DFT results

TlPrMo2O8 (space group P4/nnc) by r2SCAN meta-GGA → nearest neighbours (Mo–O) 1.77 Å, nearest neighbours (Pr–O) 2.48 Å, nearest neighbours (Tl–O) 3.02 Å
Ba₂Mg₆CuZn (space group Fm3̄m, no. 225) by r2SCAN meta-GGA → nearest neighbours (Mg–Cu) 2.53 Å, nearest neighbours (Mg–Zn) 2.65 Å, nearest neighbours (Ba–Mg) 3.66 Å
RbDySnCl6 (space group P312) by r2SCAN+rVV10 → nearest neighbours (Dy–Cl) 2.64 Å, nearest neighbours (Sn–Cl) 2.83 Å, nearest neighbours (Rb–Cl) 3.24 Å
ErCo₆Ge₆ (space group P6/mmm, no. 191) by r2SCAN meta-GGA → nearest neighbours (Ge–Ge) 2.41 Å, nearest neighbours (Co–Ge) 2.42 Å, nearest neighbours (Er–Ge) 2.68 Å
RhPd₂Sb₆ (space group P3̄1m, no. 162) by r2SCAN meta-GGA → nearest neighbours (Pd–Sb) 2.66 Å, nearest neighbours (Rh–Sb) 2.67 Å
Sc₂CoAl₄Ge₂ (space group I4/mmm, no. 139) by r2SCAN meta-GGA → nearest neighbours (Co–Al) 2.38 Å, nearest neighbours (Sc–Ge) 2.75 Å
Yb3Ge5 (space group P-62m) by r2SCAN meta-GGA → nearest neighbours (Ge–Ge) 2.56 Å, nearest neighbours (Yb–Ge) 3.04 Å
Y2Zn6Ge3 (space group P-62m) by r2SCAN meta-GGA → nearest neighbours (Zn–Ge) 2.46 Å, nearest neighbours (Zn–Zn) 2.48 Å, nearest neighbours (Y–Ge) 3.07 Å
YVSe₄ (space group P1̄, no. 2) by r2SCAN+rVV10 → nearest neighbours (V–Se) 2.23 Å, nearest neighbours (Y–Se) 2.85 Å
Cu₂PS₄ (space group I4̄2m, no. 121) by r2SCAN meta-GGA → nearest neighbours (P–S) 2.06 Å, nearest neighbours (Cu–S) 2.28 Å
Ca3Ni4B4N3 (space group I4/mmm) by r2SCAN meta-GGA → nearest neighbours (B–N) 1.38 Å, nearest neighbours (Ni–B) 2.08 Å, nearest neighbours (Ca–N) 2.45 Å
Sr₆NiPd (space group P3̄1c, no. 163) by r2SCAN meta-GGA → nearest neighbours (Sr–Ni) 2.98 Å, nearest neighbours (Sr–Pd) 3.05 Å
CaCuSi₄O₁₀ (space group P4/ncc, no. 130) by r2SCAN+U → nearest neighbours (Si–O) 1.59 Å, nearest neighbours (Cu–O) 1.93 Å, nearest neighbours (Ca–O) 2.36 Å
Sr₂Ni₂Zn₁₅ (space group R3̄m, no. 166) by r2SCAN meta-GGA → nearest neighbours (Zn–Zn) 2.50 Å, nearest neighbours (Ni–Ni) 2.53 Å, nearest neighbours (Sr–Ni) 3.16 Å
Yb₃Rh₄Ge₁₃ (space group Pm3̄n, no. 223) by r2SCAN meta-GGA → nearest neighbours (Rh–Ge) 2.48 Å, nearest neighbours (Ge–Ge) 2.60 Å, nearest neighbours (Yb–Ge) 3.13 Å
RbSnSe₂S (space group P1̄, no. 2) by r2SCAN+rVV10 → nearest neighbours (Se–Se) 2.39 Å, nearest neighbours (Sn–S) 2.43 Å, nearest neighbours (Sn–Se) 2.53 Å, nearest neighbours (Rb–S) 3.41 Å
Ca₃MgTe₄ (space group Cmmm, no. 65) by r2SCAN+rVV10 → nearest neighbours (Mg–Te) 3.04 Å, nearest neighbours (Ca–Te) 3.12 Å
Sr₃Mg₄Pt₄ (space group Immm, no. 71) by r2SCAN meta-GGA → nearest neighbours (Mg–Pt) 2.75 Å, nearest neighbours (Sr–Pt) 3.13 Å
MgNbRh₂ (space group I4/mmm, no. 139) by r2SCAN meta-GGA → nearest neighbours (Mg–Rh) 2.72 Å, nearest neighbours (Nb–Rh) 2.72 Å
MnNi₄Pt₇ (space group P1̄, no. 2) by r2SCAN meta-GGA → nearest neighbours (Ni–Pt) 2.61 Å, nearest neighbours (Pt–Pt) 2.63 Å, nearest neighbours (Mn–Pt) 2.67 Å
LiAgBr2 (space group P3m1) by r2SCAN+rVV10 → nearest neighbours (Li–Br) 2.51 Å, nearest neighbours (Ag–Br) 2.65 Å
LiAlSnO₄ (space group Imma, no. 74) by r2SCAN meta-GGA → nearest neighbours (Al–O) 1.94 Å, nearest neighbours (Li–O) 1.94 Å, nearest neighbours (Sn–O) 2.05 Å
Rh₆PtCu (space group C2/m, no. 12) by r2SCAN meta-GGA → nearest neighbours (Rh–Cu) 2.63 Å, nearest neighbours (Rh–Rh) 2.64 Å, nearest neighbours (Rh–Pt) 2.68 Å
Fr₂TlAlCl₆ (space group Fm3̄m, no. 225) by r2SCAN+rVV10 → nearest neighbours (Al–Cl) 2.33 Å, nearest neighbours (Tl–Cl) 3.02 Å, nearest neighbours (Fr–Cl) 3.80 Å
Cs₄B₉Se₉ (space group P1̄, no. 2) by r2SCAN+rVV10 → nearest neighbours (B–B) 1.76 Å, nearest neighbours (B–Se) 1.90 Å, nearest neighbours (Cs–Se) 3.53 Å
ordered Zr₀.₅Ti₀.₅Mn₂ (space group R3m, no. 160) by r2SCAN meta-GGA → nearest neighbours (Mn–Mn) 2.48 Å, nearest neighbours (Ti–Mn) 2.88 Å, nearest neighbours (Zr–Mn) 2.90 Å
Ga2O3 (space group P63/mmc) by r2SCAN meta-GGA → nearest neighbours (Ga–O) 1.82 Å
Fr₂PoCl₆ (space group Fm3̄m, no. 225) by r2SCAN+rVV10 → nearest neighbours (Po–Cl) 2.61 Å, nearest neighbours (Fr–Cl) 3.74 Å
TiAgAl₂ (space group P4/mmm, no. 123) by r2SCAN meta-GGA → nearest neighbours (Ag–Al) 2.80 Å, nearest neighbours (Ti–Al) 2.80 Å
Ca₂NiZn₂ (space group Ibam, no. 72) by r2SCAN meta-GGA → nearest neighbours (Ni–Zn) 2.38 Å, nearest neighbours (Ca–Ni) 2.98 Å
ordered In₀.₅Al₀.₅O (space group R3̄m, no. 166) by r2SCAN meta-GGA → nearest neighbours (Al–O) 1.93 Å, nearest neighbours (In–O) 2.26 Å
SrMg₃(P₂O₇)₂ (space group P2₁/c, no. 14) by r2SCAN meta-GGA → nearest neighbours (P–O) 1.51 Å, nearest neighbours (Mg–O) 2.06 Å, nearest neighbours (Sr–O) 2.57 Å